crystal; symmetry; case; functional; remark; 300 K Seebeck coefficient when doped to 1e+18 carriers per cubic centimeter [uV/K]; 300 K Seebeck coefficient when doped to 1e+19 carriers per cubic centimeter [uV/K]; 300 K Seebeck coefficient when doped to 1e+20 carriers per cubic centimeter [uV/K]; 300 K Seebeck coefficient when doped to 1e+21 carriers per cubic centimeter [uV/K]
Sr₈P₅F; No. 82; p-type transport; HSE06 + spin-orbit coupling; -; 530; 336; 161; 42
CsLuCdTe₃; No. 63; n-type conduction; HSE06 + spin-orbit coupling; -; -460; -268; -110; -26
Ca₃MgSe₄; No. 123; n-type conduction; HSE06 + spin-orbit coupling; -; -440; -245; -77; -32
BaBi2Se4; Cmcm; holes; r2SCAN + spin-orbit coupling; The undoped crystal's own electrons and holes change the coefficient by 10 μV/K or more up to 10¹⁹ per cm³ at 600 K and up to 10²⁰ at 900 K, and the second set's often at heavier doping and lower temperature too. Those values, of which some even have their sign reversed, hang on the gap, and on giving electrons and holes the same relaxation time. r2SCAN usually makes a gap too narrow. HSE06 gives these bands a gap of 0.38 eV; 550; 372; 212; 66
BaLaAuTe₃; No. 63; p-type transport; r2SCAN + spin-orbit coupling; The undoped crystal's own electrons and holes change the coefficient by 10 μV/K or more up to 10¹⁸ per cm³ at 900 K, and the second set's often at heavier doping and lower temperature too. Those values hang on the gap, and on giving electrons and holes the same relaxation time. r2SCAN usually makes a gap too narrow. HSE06 gives these bands a gap of 1.17 eV; 390; 206; 91; 27
KAuO₂; No. 47; n-type conduction; r2SCAN + spin-orbit coupling; -; -564; -367; -182; -63
SrSn2F6; C2/c; holes; HSE06 + spin-orbit coupling; -; 697; 499; 302; 115
CsNbN₂; No. 227; p-type transport; r2SCAN + spin-orbit coupling; -; 648; 450; 252; 67